First-principles data

formula; symmetry; system; theory; remark; formation energy [eV/atom]
VWNiIr; Pmmm; -; r²SCAN; -; -0.3
triclinic Bi2Te2SeS; P-1, #2; -; GGA-PBEsol; -; -0.2
monoclinic cerium niobium rhenium nitride Ce2NbReN6; P21/c, #14; -; r²SCAN; -; -1.2
orthorhombic zinc silicide ZnSi5; Cmmm, #65; -; r²SCAN+SOC; doubtful: it includes the strain energy of another functional's geometry; 0.7
rhombohedral cesium uranium neptunium selenide Cs4UNp3Se8; R-3m, #166; -; r²SCAN+rVV10; -; -1.8
tetragonal Cr4BC; P4/mbm, #127; -; PET-OMat-S (machine-learned potential); -; -0.2
rhombohedral LaSeF; R-3m, #166; -; PET-MAD-S 1.6 (machine-learned potential); -; -3.3
triclinic TiCa8Ge7O24; P-1, #2; non-spin-polarized; r²SCANh; -; -2.6
C12H12NaO12Y; C2221; -; r²SCAN+rVV10; -; -1.0
tetragonal RhLaSiP; P4/nmm, #129; -; r²SCAN; -; -1.3
tetragonal lithium titanium tin oxide LiTiSn2O6; I4/m, #87; -; SevenNet-0 (machine-learned potential); -; -1.8
triclinic palladium gallium telluride Pd8GaTe2; P-1, #2; -; r²SCAN; -; -0.4
monoclinic Bi2SbTe5; C2/m, #12; -; r²SCAN+rVV10; -; -0.2
Fr2KInF6; Fm-3m; -; r²SCAN; -; -3.0
rhombohedral indium gallium aluminum nitride In2GaAl2N5; R3m, #160; -; GGA-PBEsol; -; -0.6
hexagonal yttrium scandium nitride YSc4N5; P63/mmc, #194; -; r²SCAN; -; -2.0